{"formula": "Rb2 S3 Si1", "sg": "C2/m, #12", "xc": "perturbation theory for the dielectric response (r²SCAN)", "high-frequency dielectric constant ε∞ used in the polaron model": 3.30}